Simulation summary

With r²SCAN+rVV10, we obtain for La3Se4 (space group I-43d) a vibrational free energy F_vib at T = 50 K of 20 meV per atom, a vibrational free energy F_vib at T = 100 K of 14 meV per atom, a vibrational free energy F_vib at T = 200 K of -12 meV per atom, a vibrational free energy F_vib at T = 298 K of -50 meV per atom, a vibrational free energy F_vib at T = 600 K of -211 meV per atom and a vibrational free energy F_vib at T = 1000 K of -485 meV per atom.
Calculations on orthorhombic Sc₃GeSe₂ (space group Immm) with r²SCAN yield a vibrational free energy F_vib at T = 50 K of 32 meV per atom, a vibrational free energy F_vib at T = 100 K of 30 meV per atom, a vibrational free energy F_vib at T = 200 K of 13 meV per atom, a vibrational free energy F_vib at T = 298 K of -15 meV per atom, a vibrational free energy F_vib at T = 600 K of -142 meV per atom and a vibrational free energy F_vib at T = 1000 K of -370 meV per atom.
With r²SCAN, we obtain for Ni3Ga7 (space group Im-3m) a vibrational free energy F_vib at T = 50 K of 29 meV per atom, a vibrational free energy F_vib at T = 100 K of 25 meV per atom, a vibrational free energy F_vib at T = 200 K of 5 meV per atom, a vibrational free energy F_vib at T = 298 K of -26 meV per atom, a vibrational free energy F_vib at T = 600 K of -165 meV per atom and a vibrational free energy F_vib at T = 1000 K of -408 meV per atom.
With r²SCAN+rVV10, we obtain for orthorhombic Rb₂TiP₂ (space group Ibam) a vibrational free energy F_vib at T = 50 K of 30 meV per atom, a vibrational free energy F_vib at T = 100 K of 24 meV per atom, a vibrational free energy F_vib at T = 200 K of 0.0 meV per atom, a vibrational free energy F_vib at T = 298 K of -35 meV per atom, a vibrational free energy F_vib at T = 600 K of -183 meV per atom and a vibrational free energy F_vib at T = 1000 K of -439 meV per atom.
Calculations on SrAl2Sb2O7 (space group R32) with r²SCAN yield a vibrational free energy F_vib at T = 50 K of 70 meV per atom, a vibrational free energy F_vib at T = 100 K of 68 meV per atom, a vibrational free energy F_vib at T = 200 K of 57 meV per atom, a vibrational free energy F_vib at T = 298 K of 38 meV per atom, a vibrational free energy F_vib at T = 600 K of -54 meV per atom and a vibrational free energy F_vib at T = 1000 K of -229 meV per atom.
With r²SCAN+rVV10, we obtain for rhombohedral PtTe (space group R-3m) a vibrational free energy F_vib at T = 50 K of 22 meV per atom, a vibrational free energy F_vib at T = 100 K of 16 meV per atom, a vibrational free energy F_vib at T = 200 K of -10 meV per atom, a vibrational free energy F_vib at T = 298 K of -47 meV per atom, a vibrational free energy F_vib at T = 600 K of -205 meV per atom and a vibrational free energy F_vib at T = 1000 K of -474 meV per atom.
Calculations on cubic Ba₂BiAlO₆ (space group Fm-3m) with r²SCAN yield a vibrational free energy F_vib at T = 50 K of 54 meV per atom, a vibrational free energy F_vib at T = 100 K of 52 meV per atom, a vibrational free energy F_vib at T = 200 K of 40 meV per atom, a vibrational free energy F_vib at T = 298 K of 21 meV per atom, a vibrational free energy F_vib at T = 600 K of -79 meV per atom and a vibrational free energy F_vib at T = 1000 K of -267 meV per atom.
Calculations on MgIr3Si7 (space group R-3c) with r²SCAN yield a vibrational free energy F_vib at T = 50 K of 47 meV per atom, a vibrational free energy F_vib at T = 100 K of 45 meV per atom, a vibrational free energy F_vib at T = 200 K of 33 meV per atom, a vibrational free energy F_vib at T = 298 K of 12 meV per atom, a vibrational free energy F_vib at T = 600 K of -93 meV per atom and a vibrational free energy F_vib at T = 1000 K of -290 meV per atom.
With r²SCAN, we obtain for monoclinic LiCu₂BP₂O₈(OH)₂ (space group C2/c) a vibrational free energy F_vib at T = 50 K of 119 meV per atom, a vibrational free energy F_vib at T = 100 K of 118 meV per atom, a vibrational free energy F_vib at T = 200 K of 111 meV per atom, a vibrational free energy F_vib at T = 298 K of 99 meV per atom, a vibrational free energy F_vib at T = 600 K of 34 meV per atom and a vibrational free energy F_vib at T = 1000 K of -102 meV per atom.
With r²SCAN, we obtain for YSc2N3 (space group Immm) a vibrational free energy F_vib at T = 50 K of 63 meV per atom, a vibrational free energy F_vib at T = 100 K of 63 meV per atom, a vibrational free energy F_vib at T = 200 K of 55 meV per atom, a vibrational free energy F_vib at T = 298 K of 41 meV per atom, a vibrational free energy F_vib at T = 600 K of -42 meV per atom and a vibrational free energy F_vib at T = 1000 K of -207 meV per atom.
Calculations on triclinic Cs₂LiNbS₄ (space group P-1) with r²SCAN+rVV10 yield a vibrational free energy F_vib at T = 50 K of 33 meV per atom, a vibrational free energy F_vib at T = 100 K of 27 meV per atom, a vibrational free energy F_vib at T = 200 K of 3 meV per atom, a vibrational free energy F_vib at T = 298 K of -31 meV per atom, a vibrational free energy F_vib at T = 600 K of -177 meV per atom and a vibrational free energy F_vib at T = 1000 K of -429 meV per atom.
Calculations on rhombohedral BiMgCo₃O₈ (space group R-3m) with r²SCAN+U yield a vibrational free energy F_vib at T = 50 K of 79 meV per atom, a vibrational free energy F_vib at T = 100 K of 78 meV per atom, a vibrational free energy F_vib at T = 200 K of 72 meV per atom, a vibrational free energy F_vib at T = 298 K of 61 meV per atom, a vibrational free energy F_vib at T = 600 K of -8 meV per atom and a vibrational free energy F_vib at T = 1000 K of -154 meV per atom.
Calculations on Mo2TeSe3 (space group P-6m2) with r²SCAN+rVV10 yield a vibrational free energy F_vib at T = 50 K of 35 meV per atom, a vibrational free energy F_vib at T = 100 K of 32 meV per atom, a vibrational free energy F_vib at T = 200 K of 16 meV per atom, a vibrational free energy F_vib at T = 298 K of -11 meV per atom, a vibrational free energy F_vib at T = 600 K of -135 meV per atom and a vibrational free energy F_vib at T = 1000 K of -359 meV per atom.
With r²SCAN, we obtain for SrAl2Ge2O8 (space group P-3) a vibrational free energy F_vib at T = 50 K of 79 meV per atom, a vibrational free energy F_vib at T = 100 K of 77 meV per atom, a vibrational free energy F_vib at T = 200 K of 68 meV per atom, a vibrational free energy F_vib at T = 298 K of 53 meV per atom, a vibrational free energy F_vib at T = 600 K of -29 meV per atom and a vibrational free energy F_vib at T = 1000 K of -191 meV per atom.
With r²SCAN, we obtain for monoclinic YSc₃S₆ (space group P2₁/m) a vibrational free energy F_vib at T = 50 K of 41 meV per atom, a vibrational free energy F_vib at T = 100 K of 39 meV per atom, a vibrational free energy F_vib at T = 200 K of 26 meV per atom, a vibrational free energy F_vib at T = 298 K of 3 meV per atom, a vibrational free energy F_vib at T = 600 K of -109 meV per atom and a vibrational free energy F_vib at T = 1000 K of -316 meV per atom.
With r²SCAN, we obtain for monoclinic GdMoO₄F (space group P2₁/c) a vibrational free energy F_vib at T = 50 K of 65 meV per atom, a vibrational free energy F_vib at T = 100 K of 63 meV per atom, a vibrational free energy F_vib at T = 200 K of 51 meV per atom, a vibrational free energy F_vib at T = 298 K of 32 meV per atom, a vibrational free energy F_vib at T = 600 K of -64 meV per atom and a vibrational free energy F_vib at T = 1000 K of -247 meV per atom.